Formula  Space group  Theory  Dimensionless e-ph coupling constant
cubic Pt$_{7}$Cu  Fm-3m, #225  linear response in r²SCAN  0.46
orthorhombic Ho$_{2}$Rh$_{3}$Sn$_{5}$  Cmc2$_{1}$, #36  linear response in r²SCAN  0.38